Task: estimate the r2SCAN+rVV10 result for monoclinic Cs₆GaSb₃ (space group P2₁/m).
Answer: nearest neighbours (Ga–Sb) 2.61 Å, nearest neighbours (Cs–Cs) 3.77 Å and nearest neighbours (Cs–Sb) 3.78 Å

Task: estimate the DFT-r2SCAN result for Ti5Co4Pt (space group P4/mmm).
Answer: nearest neighbours (Ti–Co) 2.59 Å and nearest neighbours (Ti–Pt) 2.73 Å

Q: What does r2SCAN+rVV10 give for rhombohedral gallium monotelluride (GaTe) (space group R3̄m)?
A: The nearest neighbours (Ga–Ga) is 2.42 Å and the nearest neighbours (Ga–Te) is 2.67 Å.

Task: estimate the DFT-r2SCAN result for tetragonal Ba₄Mg₃Au (space group P4/mmm).
Answer: nearest neighbours (Ba–Au) 3.51 Å and nearest neighbours (Ba–Mg) 3.74 Å

Task: estimate the r2SCAN+rVV10 result for monoclinic Ba₂Bi₂S₅ (space group C2/m).
Answer: nearest neighbours (Bi–S) 2.76 Å and nearest neighbours (Ba–S) 3.08 Å

Q: What does DFT-r2SCAN give for orthorhombic silver orthovanadate (Ag₃VO₄) (space group Pmn2₁)?
A: The nearest neighbours (V–O) is 1.71 Å and the nearest neighbours (Ag–O) is 2.26 Å.

Task: estimate the DFT-r2SCAN result for Pt2CdGe (space group Pmmn).
Answer: nearest neighbours (Pt–Ge) 2.49 Å and nearest neighbours (Pt–Cd) 2.82 Å

Q: What does DFT-r2SCAN give for orthorhombic La₆Cu₂Zn (space group Immm)?
A: The nearest neighbours (Cu–Cu) is 2.55 Å, the nearest neighbours (La–Cu) is 2.94 Å and the nearest neighbours (La–Zn) is 3.22 Å.

Q: What does DFT-r2SCAN give for cubic BiTi₄S₈ (space group F4̄3m)?
A: The nearest neighbours (Ti–S) is 2.40 Å and the nearest neighbours (Bi–S) is 2.61 Å.

Task: estimate the DFT-r2SCAN result for hexagonal Gd₃CoAlS₇ (space group P6₃).
Answer: nearest neighbours (Al–S) 2.23 Å, nearest neighbours (Co–S) 2.44 Å and nearest neighbours (Gd–S) 2.78 Å

Task: estimate the DFT-r2SCAN result for tetragonal CaCu₆Ge₂ (space group P4/mmm).
Answer: nearest neighbours (Cu–Ge) 2.42 Å, nearest neighbours (Cu–Cu) 2.48 Å and nearest neighbours (Ca–Ge) 3.16 Å

Task: estimate the DFT-r2SCAN result for monoclinic Ag₃OF (space group C2/m).
Answer: nearest neighbours (Ag–O) 2.17 Å and nearest neighbours (Ag–F) 2.28 Å

Q: What does DFT-r2SCAN give for cubic ZrCoPtZn (space group F4̄3m)?
A: The nearest neighbours (Co–Zn) is 2.71 Å, the nearest neighbours (Zr–Co) is 2.71 Å and the nearest neighbours (Zr–Pt) is 2.71 Å.

Q: What does DFT-r2SCAN give for tetragonal Sc₂TaRu₅B₂ (space group P4/mbm)?
A: The nearest neighbours (Ru–B) is 2.21 Å, the nearest neighbours (Ta–Ru) is 2.64 Å and the nearest neighbours (Sc–B) is 2.73 Å.

Task: estimate the r2SCAN+U result for cubic La₈CoMn₇O₂₄ (space group Pm3̄m).
Answer: nearest neighbours (Co–O) 1.93 Å, nearest neighbours (Mn–O) 1.94 Å and nearest neighbours (La–O) 2.72 Å

Q: What does r2SCAN+rVV10 give for rhombohedral FrK₂Ag₃Sb₂ (space group R3̄m)?
A: The nearest neighbours (Ag–Sb) is 2.71 Å, the nearest neighbours (K–Sb) is 3.60 Å and the nearest neighbours (Fr–Sb) is 4.03 Å.

Q: What does DFT-r2SCAN give for double perovskite Ba₂CdWO₆?
A: The nearest neighbours (W–O) is 1.92 Å, the nearest neighbours (Cd–O) is 2.26 Å and the nearest neighbours (Ba–O) is 2.96 Å.

Task: estimate the r2SCAN+rVV10 result for RbPmSe2 (space group R-3m).
Answer: nearest neighbours (Pm–Se) 2.96 Å and nearest neighbours (Rb–Se) 3.42 Å

Q: What does DFT-r2SCAN give for Ca3Rh4Si4 (space group I-43m)?
A: The nearest neighbours (Rh–Si) is 2.29 Å and the nearest neighbours (Ca–Si) is 3.03 Å.

Task: estimate the DFT-r2SCAN result for orthorhombic MgZr₄In (space group Cmmm).
Answer: nearest neighbours (Mg–In) 3.09 Å and nearest neighbours (Zr–Zr) 3.09 Å

Task: estimate the DFT-r2SCAN result for orthorhombic Nb₁₂NiAl₃ (space group Pmmm).
Answer: nearest neighbours (Nb–Nb) 2.45 Å, nearest neighbours (Nb–Ni) 2.84 Å and nearest neighbours (Nb–Al) 2.85 Å

Task: estimate the DFT-r2SCAN result for monoclinic K₂SnF₈ (space group C2/m).
Answer: nearest neighbours (F–F) 1.41 Å, nearest neighbours (Sn–F) 1.97 Å and nearest neighbours (K–F) 2.62 Å

Task: estimate the r2SCAN+rVV10 result for orthorhombic RbLaBeSe₃ (space group Cmcm).
Answer: nearest neighbours (Be–Se) 2.21 Å, nearest neighbours (La–Se) 2.95 Å and nearest neighbours (Rb–Se) 3.46 Å

Q: What does r2SCAN+rVV10 give for monoclinic C₆H₅F₄NO₃S (space group P2₁/c)?
A: The nearest neighbours (C–H) is 1.08 Å, the nearest neighbours (C–F) is 1.33 Å, the nearest neighbours (C–N) is 1.33 Å, the nearest neighbours (N–F) is 1.36 Å and the nearest neighbours (O–S) is 1.45 Å.

Q: What does DFT-r2SCAN give for monoclinic K₄Ag₃O₆ (space group C2/m)?
A: The nearest neighbours (Ag–O) is 2.01 Å and the nearest neighbours (K–O) is 2.68 Å.

Q: What does DFT-r2SCAN give for monoclinic Ba₃PtGa₂ (space group C2/c)?
A: The nearest neighbours (Ga–Ga) is 2.50 Å, the nearest neighbours (Pt–Ga) is 2.53 Å and the nearest neighbours (Ba–Pt) is 3.18 Å.

Q: What does DFT-r2SCAN give for L10 MnIr?
A: The nearest neighbours (Mn–Ir) is 2.65 Å.

Q: What does r2SCAN+U+rVV10 give for Tl2Co3Br8 (space group C2/m)?
A: The nearest neighbours (Co–Br) is 2.57 Å and the nearest neighbours (Tl–Br) is 3.20 Å.

Q: What does r2SCAN+rVV10 give for K2LiSbI6 (space group R3)?
A: The nearest neighbours (Li–I) is 2.92 Å, the nearest neighbours (Sb–I) is 3.01 Å and the nearest neighbours (K–I) is 3.46 Å.

Q: What does r2SCAN+rVV10 give for trigonal CsHgCl₃ (space group P3₂)?
A: The nearest neighbours (Hg–Cl) is 2.42 Å and the nearest neighbours (Cs–Cl) is 3.53 Å.

Task: estimate the DFT-r2SCAN result for rhombohedral PdTiF₆ (space group R3̄).
Answer: nearest neighbours (Ti–F) 1.87 Å and nearest neighbours (Pd–F) 2.16 Å

Task: estimate the DFT-r2SCAN result for tetragonal CaY₂Mg (space group P4/mmm).
Answer: nearest neighbours (Y–Mg) 3.24 Å and nearest neighbours (Ca–Ca) 3.79 Å